Simulation summary

With rev-vdW-DF2, we obtain for Ba4InO in #63 a unit cell volume of 874.6 Å³, a number of atoms in the cell of 24 and a volume per atom of 36.44 Å³. Calculations on In2ScN3 in #156 with PET-OMat-S (machine-learned potential) yield a unit cell volume (12 atoms) of 186.7 Å³ and a volume per atom of 15.55 Å³. With GFN1-xTB (tight binding), we obtain for Bi4Se3 in #166 a cell volume (hexagonal axes) of 576.3 Å³, a number of atoms in the cell of 21 and a volume per atom of 27.44 Å³. Calculations on Na2Be(CO3)2 in #5 with PBE0 yield a unit cell volume of 282.5 Å³, a number of formula units Z of 2 and a volume per atom of 12.84 Å³. Calculations on Ta4W3Mo in #47 with r2SCAN meta-GGA yield a volume of the conventional unit cell of 134.2 Å³ and a number of formula units Z of 1. With N12, we obtain for Sn4GeS4Se in R3m a unit-cell volume (hexagonal axes) of 731.2 Å³ and a number of formula units Z of 3. With DFT (PBEsol), we obtain for 4H-metallic silver in #194 a unit-cell volume (4 atoms) of 66.75 Å³. With DFT (PBEsol), we obtain for ZnAlBiTe in #8 a unit cell volume (8 atoms) of 239.6 Å³. Calculations on TaW2Ti in #47 with PET-MAD-S 1.6 (machine-learned potential) yield a volume of the conventional unit cell (Z = 1) of 65.89 Å³. Calculations on GdAgZrO4 in #57 with PBE+U yield a cell volume V of 435.1 Å³ and a number of formula units Z of 4. Calculations on Cs2KMnH6 in I4/mmm with r2SCAN meta-GGA yield a unit cell volume (20 atoms) of 365.8 Å³ and a volume per atom of 18.29 Å³. Calculations on La12Co6Pb in Im-3 with DFT (PBE) yield a cell volume (Z = 2) of 1060 Å³ and a volume per atom of 27.90 Å³. With vdW-DF-cx, we obtain for SrZn3Ag2 in P6/mmm a unit cell volume (6 atoms) of 114.7 Å³. With r2SCAN meta-GGA, we obtain for BaLa2O2 in I4/mmm a conventional cell volume of 343.2 Å³ and a number of atoms in the cell of 10. With DFT (PBEsol), we obtain for Au3Ge in P63/mmc a volume of the conventional unit cell of 138.5 Å³, a number of atoms in the cell of 8 and a volume per atom of 17.31 Å³. With PET-MAD-S 1.6 (machine-learned potential), we obtain for AuAg in #221 a unit cell volume of 35.67 Å³ and a number of atoms in the cell of 2. Calculations on Hf2Ta3WC6 in C2 with DFT (PBE) yield a unit cell volume of 275.3 Å³ and a number of atoms in the cell of 24. With DFT (PBEsol), we obtain for SrLaGaO4 (strontium lanthanum gallate) in #107 a volume of the conventional unit cell (Z = 2) of 184.3 Å³. With DFT (PBEsol), we obtain for Ca2PdPt in Fm-3m a volume of the unit cell (Z = 4) of 326.4 Å³ and a volume per atom of 20.40 Å³. With DFT (PBE), we obtain for LaMg3NiIn in #63 a cell volume V (24 atoms) of 552.7 Å³. Calculations on In8N7As in #146 with GFN1-xTB (tight binding) (remark: doubtful: it relaxed to a cell whose proportions differ from the given one's by over 8%) yield a unit-cell volume (hexagonal axes, Z = 3) of 811.3 Å³. With r2SCAN meta-GGA, we obtain for YScSn in #139 a conventional cell volume (12 atoms) of 319.3 Å³. Calculations on LiPbCeSe3 in P21/m with r2SCAN+rVV10 yield a unit cell volume (Z = 2) of 320.6 Å³ and a volume per atom of 26.72 Å³. Calculations on CuZn9S9I in #26 with r2SCAN+rVV10 yield a unit cell volume of 804.8 Å³, a number of atoms in the cell of 40 and a volume per atom of 20.12 Å³. With OFR2, we obtain for BaAg2SnO4 in #23 a unit cell volume of 260.6 Å³, a number of atoms in the cell of 16 and a volume per atom of 16.29 Å³. With r2SCAN meta-GGA, we obtain for Ti4IrCu in P4/mmm a volume of the conventional unit cell (6 atoms) of 92.04 Å³. Calculations on Ti2LiSb3 in #115 with LAK yield a unit cell volume of 125.9 Å³ and a number of atoms in the cell of 6. Calculations on Na4OBr2 in #139 with r2SCAN meta-GGA yield a cell volume V (14 atoms) of 298.6 Å³. With r2SCAN meta-GGA, we obtain for CrCmS3 in Pnma a cell volume of 374.6 Å³ and a number of atoms in the cell of 20. Calculations on Al2In2Sb3N in Cmm2 with r2SCAN meta-GGA yield a cell volume of 416.0 Å³, a number of formula units Z of 2 and a volume per atom of 26.00 Å³. Calculations on RuGe in P6/mmm with MACE-MPA-0 (machine-learned potential) yield a unit cell volume (Z = 3) of 100.2 Å³. Calculations on HfPtGe2 in #31 with r2SCAN meta-GGA yield a unit cell volume of 143.2 Å³ and a number of formula units Z of 2.